Calculations on Mn5Si2Al (space group I4/mmm, #139) with rVV10 yield an orbital moment of the most magnetic element of 0.021 μB, a Poisson's ratio (Hill average) of 0.301, a longitudinal speed of sound in a polycrystal of 7.187 km/s, a transverse speed of sound in a polycrystal of 3.834 km/s and an elastic Debye temperature of 564.1 K.
Calculations on AlCo3 (space group Pm-3m) (+3% biaxial strain in the (001) plane) with DFT-PBEsol yield an orbital moment of the most magnetic element of 0.081 μB, an energy relative to the unstrained cell of 0.890 meV/atom and a mean in-plane stress, positive in tension of -0.456 GPa.
Calculations on MnFeRhGe (space group F-43m, #216) (-2.4% biaxial strain in the (111) plane, other dimensions held) with DFT (LDA) yield an orbital moment of the most magnetic element of 0.037 μB.